Calculated properties

DFT-r2SCAN gives Y2NiRh2Si3 in Amm2, orthorhombic an energy above hull of 0.0 meV/atom, a cohesive energy of 5.80 eV/atom, a states at Fermi level of 0.40 per eV per atom, an unenhanced Sommerfeld coefficient of 7.60 mJ/(mol K²) and a density of 6.47 g/cm³.

PBEsol+DMFT gives Co2CuAl3 in Cmmm, orthorhombic an electronic heat capacity coefficient γ of 12.606 mJ/(mol K²).

DFT-r2SCAN gives UFe8Al4 in I4/mmm an energy above hull of 83 meV/atom, a cohesive energy of 4.53 eV/atom, a states at Fermi level of 0.58 per eV per atom, an unenhanced Sommerfeld coefficient of 17.8 mJ/(mol K²), a density of 7.29 g/cm³ and a formation energy with spin-orbit coupling of -0.139 eV/atom.

PBEsol+DMFT gives Zr2FeIr2CoAl2 in P-4m2, tetragonal (under uniaxial strain of +1.5% in the [001] direction, other dimensions fixed) an electronic heat capacity coefficient γ of 21.696 mJ/(mol K²).

DFT-r2SCAN predicts that ScHfAl2 in Cmmm, orthorhombic has an energy above hull of 65 meV/atom, a cohesive energy of 4.80 eV/atom, a states at Fermi level of 0.60 per eV per atom, an unenhanced Sommerfeld coefficient of 5.64 mJ/(mol K²), a density of 6.09 g/cm³ and a formation energy with spin-orbit coupling of -0.411 eV/atom.

PBEsol+DMFT gives Mn13Fe3 in Amm2, orthorhombic an electronic heat capacity coefficient γ of 111.01 mJ/(mol K²).

DFT-r2SCAN gives LaRu2SbN in Cmcm, orthorhombic an energy above hull of 64 meV/atom, a cohesive energy of 5.42 eV/atom, a states at Fermi level of 0.34 per eV per atom, an unenhanced Sommerfeld coefficient of 4.00 mJ/(mol K²), a density of 8.78 g/cm³ and a formation energy with spin-orbit coupling of -0.648 eV/atom.

DFT-r2SCAN predicts that PtCu3Au in C2/c, monoclinic has an energy above hull of 22 meV/atom, a cohesive energy of 4.27 eV/atom, a states at Fermi level of 0.30 per eV per atom, an unenhanced Sommerfeld coefficient of 3.50 mJ/(mol K²), a density of 14.32 g/cm³ and a formation energy with spin-orbit coupling of -0.106 eV/atom.

PBEsol+DMFT gives Hf3TiC4 in Cmmm an electronic heat capacity coefficient γ of 2.800 mJ/(mol K²).

DFT-r2SCAN predicts that CuCr4S8 in F-43m, cubic has an energy above hull of 55 meV/atom, a cohesive energy of 4.02 eV/atom, a states at Fermi level of 0.39 per eV per atom, an unenhanced Sommerfeld coefficient of 12.0 mJ/(mol K²) and a density of 3.84 g/cm³.

DFT-r2SCAN predicts that Mn3Fe5 in Pmm2, orthorhombic has an energy above hull of 57 meV/atom, a cohesive energy of 4.07 eV/atom, a states at Fermi level of 0.84 per eV per atom, an unenhanced Sommerfeld coefficient of 15.84 mJ/(mol K²) and a density of 7.40 g/cm³.

DFT-r2SCAN predicts that CoGe in P63/mmc has an energy above hull of 112 meV/atom, a cohesive energy of 4.30 eV/atom, a states at Fermi level of 0.54 per eV per atom, an unenhanced Sommerfeld coefficient of 2.54 mJ/(mol K²) and a density of 8.18 g/cm³. Experiment gives CoGe (Ni3Sn4 type, C2/m) a density of 8.24 g/cm³ (pycnometric).